First-principles data

Al_Hf in Sr6CaHfB6O18 (space group #148) was studied in HSE06 (remark: further charges may be stable), where its E(0/-1) - E_VBM equals 0.76 eV and its E_CBM - E(0/-1) equals 5.71 eV. Y_i in orthorhombic perovskite yttrium scandate was studied in r2SCAN with HSE06 band edges, where its E(+3/+2) - E_VBM equals 4.20 eV, its E_CBM - E(+3/+2) equals 2.13 eV, its E(+2/+1) - E_VBM equals 4.56 eV and its E_CBM - E(+2/+1) equals 1.77 eV. Within HSE06, Hf_Ba in BaHfB2O6 (space group #167) is found to have an E(-1/-2) - E_VBM of 5.53 eV, an E_CBM - E(-1/-2) of 1.06 eV, an E(-2/-3) - E_VBM of 6.03 eV, an E_CBM - E(-2/-3) of 0.57 eV, an E(-3/-4) - E_VBM of 6.30 eV and an E_CBM - E(-3/-4) of 0.30 eV. Within HSE06, interstitial Al in Ba3Al2F12 (space group Pnnm) is found to have an E(0/-1) - E_VBM of 7.69 eV, an E_CBM - E(0/-1) of 1.53 eV, an E(-1/-3) - E_VBM of 8.00 eV and an E_CBM - E(-1/-3) of 1.22 eV. Within HSE06, interstitial Mo in MoO3 (space group Pna21) is found to have an E(+6/+5) - E_VBM of 2.27 eV and an E_CBM - E(+6/+5) of 0.81 eV. Within r2SCAN with HSE06 band edges, V_Mg in BeMgSi2P4 (space group #82) (remark: further charges may be stable) is found to have an E(+4/+3) - E_VBM of 0.24 eV, an E_CBM - E(+4/+3) of 1.73 eV, an E(+3/+2) - E_VBM of 0.35 eV, an E_CBM - E(+3/+2) of 1.62 eV, an E(+2/-1) - E_VBM of 0.72 eV and an E_CBM - E(+2/-1) of 1.26 eV. Within HSE06, H_i in ordered Hg0.5Cd0.5Te (space group #31) is found to have an E(+1/0) - E_VBM of 0.72 eV and an E_CBM - E(+1/0) of 0.00 eV. Within r2SCAN with HSE06 band edges, F_O in magnesium niobate (space group #60) (Wyckoff 8d, x = 0.08, y = 0.12, z = 0.59) is found to have an E(+1/0) - E_VBM of 3.96 eV and an E(0/-1) - E_VBM of 4.19 eV. Within r2SCAN+rVV10 with HSE06 band edges, V_Cu in CuAsO4 (space group #12) is found to have an E(+3/+2) - E_VBM of 0.40 eV, an E_CBM - E(+3/+2) of 1.75 eV, an E(+2/0) - E_VBM of 0.82 eV and an E_CBM - E(+2/0) of 1.33 eV. Within HSE06, Ca_Ba in ordered Ba0.5Ca0.5Ga2O4 (space group #44) is found to have an E(+1/0) - E_VBM of 0.87 eV and an E_CBM - E(+1/0) of 4.05 eV. C vacancy in LiC2O2 (space group C2/m) (site 4i at 0.36 0 0.33) was studied in HSE06, where its E(+1/0) - E_VBM equals 0.95 eV, its E_CBM - E(+1/0) equals 2.75 eV, its E(0/-1) - E_VBM equals 2.97 eV and its E_CBM - E(0/-1) equals 0.73 eV. Interstitial In in Sr3In2P4 (space group Pnnm) was studied in HSE06, where its E(+3/+2) - E_VBM equals 0.61 eV, its E_CBM - E(+3/+2) equals 0.72 eV, its E(+2/+1) - E_VBM equals 0.61 eV, its E_CBM - E(+2/+1) equals 0.72 eV, its E(+1/0) - E_VBM equals 1.32 eV and its E_CBM - E(+1/0) equals 0.01 eV. Within r2SCAN, the Cl_O–Zn_Cu pair in cuprite copper(I) oxide (remark: the host may rearrange around Cl_O–Zn_Cu(-1)) is found to have an E(0/-1) - E_VBM of 0.57 eV. Within HSE06, the Al_La–N_O pair in hexagonal lanthana (remark: the host may rearrange around Al_La–N_O(+7); Al_La–N_O(+7) may not be converged; Al_La–N_O(+5) may not be converged) is found to have an E(+7/+5) - E_VBM of 0.55 eV and an E_CBM - E(+7/+5) of 4.76 eV. Within HSE06, Cl_O in cesium nitrite (space group #152) is found to have an E(+1/0) - E_VBM of 0.61 eV and an E_CBM - E(+1/0) of 3.68 eV. Within HSE06, N_O in ZrZnBi2O6 (space group #146) (9b position, fractional coordinates 0.1, 0.73, 0.28) is found to have an E(+1/0) - E_VBM of 1.02 eV, an E_CBM - E(+1/0) of 3.24 eV, an E(0/-1) - E_VBM of 1.34 eV and an E_CBM - E(0/-1) of 2.92 eV. The La_Ca–V_Ca pair in calcium fluoride (space group #225) was studied in HSE06 (remark: the host may rearrange around La_Ca–v_Ca(+1)), where its E(+1/0) - E_VBM equals 1.22 eV and its E_CBM - E(+1/0) equals 8.23 eV. Within HSE06, Cl_O in Ti0.3333O0.6667 glass (mean across sites) (remark: this method failed its lab check; a learned potential made the glass; the carrier often lies away from the defect) is found to have an E(+1/-1) - E_VBM of 3.60 eV and an E_CBM - E(+1/-1) of 0.64 eV. Within HSE06, Fe_Sc in ScCa2SbO6 (space group #14) is found to have an E(+2/+1) - E_VBM of 0.52 eV, an E_CBM - E(+2/+1) of 5.26 eV, an E(+1/0) - E_VBM of 0.57 eV, an E_CBM - E(+1/0) of 5.21 eV, an E(0/-1) - E_VBM of 3.50 eV and an E_CBM - E(0/-1) of 2.28 eV. The B_Si–C_i pair in 4H-silicon carbide (space group #186) was studied in r2SCAN, where its E(+1/0) - E_VBM equals 1.38 eV and its E(0/-1) - E_VBM equals 2.33 eV. Within r2SCAN+rVV10 with HSE06 band edges, Cl on S's site in stibnite Sb2S3 (space group Pnma) (site 4c at 0.38 0.25 0.56) is found to have an E(+1/-1) - E_VBM of 1.41 eV and an E_CBM - E(+1/-1) of 0.41 eV. Within r2SCAN with HSE06 band edges, H_i in bytízite (Cu3SbSe3) is found to have an E(+1/-1) - E_VBM of 0.55 eV and an E_CBM - E(+1/-1) of 0.76 eV. Within r2SCAN with HSE06 band edges, Sn on Ti's site in Pb2ZrTiO6 (space group R3m) is found to have an E(+1/0) - E_VBM of 0.20 eV and an E_CBM - E(+1/0) of 3.68 eV. Within HSE06, the Al_Zr–Ta_Hf pair in ordered Hf0.5Zr0.5O2 (space group #7) (alloy with ordered site occupancy) (remark: some electrons of Al_Zr–Ta_Hf(-4) may be the host's own; some electrons of Al_Zr–Ta_Hf(-5) may be the host's own; Al_Zr–Ta_Hf(-5) may not be converged) is found to have an E(-4/-5) - E_VBM of 5.47 eV and an E_CBM - E(-4/-5) of 0.11 eV. Mg_Ga in calcium gallate (space group #33) (4a (0.15, 0.24, 0.35)) was studied in HSE06, where its E(+2/0) - E_VBM equals 0.87 eV, its E_CBM - E(+2/0) equals 4.00 eV, its E(0/-1) - E_VBM equals 1.26 eV and its E_CBM - E(0/-1) equals 3.60 eV. The La_Al–Si_Al pair in α-aluminum oxide was studied in HSE06, where its E(+3/+2) - E_VBM equals 0.07 eV, its E_CBM - E(+3/+2) equals 8.04 eV, its E(+2/+1) - E_VBM equals 0.47 eV, its E_CBM - E(+2/+1) equals 7.64 eV, its E(+1/-1) - E_VBM equals 6.91 eV and its E_CBM - E(+1/-1) equals 1.20 eV. Sr_Cs in cesium hexafluorohafnate (space group #164) was studied in r2SCAN with HSE06 band edges (remark: further charges may be stable), where its E(+1/0) - E_VBM equals 7.47 eV and its E_CBM - E(+1/0) equals 2.11 eV. S vacancy in ScInS2 (space group R-3m) was studied in r2SCAN with HSE06 band edges, where its E(+2/0) - E_VBM equals 0.59 eV and its E_CBM - E(+2/0) equals 0.24 eV. Within DD-RSH-CAM, C_N in L-Mg2NF is found to have an E(+1/0) - E_VBM of 1.68 eV, an E_CBM - E(+1/0) of 3.20 eV, an E(0/-1) - E_VBM of 2.57 eV and an E_CBM - E(0/-1) of 2.32 eV. Within r2SCAN+rVV10 with HSE06 band edges, C_Sb in Ga4GeSb2Te (space group #121) is found to have an E(0/-1) - E_VBM of 0.01 eV and an E_CBM - E(0/-1) of 0.90 eV. Ga_Ge in ordered GeTe0.25Se0.75 (space group #160) (9b position, fractional coordinates 0.16, 0.84, 0.33) was studied in r2SCAN+rVV10 with HSE06 band edges (remark: further charges may be stable), where its E(+1/-1) - E_VBM equals 0.02 eV and its E_CBM - E(+1/-1) equals 0.35 eV. In_W in 2H-tungsten disulfide was studied in DD-RSH-CAM (remark: further charges may be stable), where its E(0/-1) - E_VBM equals 0.48 eV and its E_CBM - E(0/-1) equals 1.14 eV.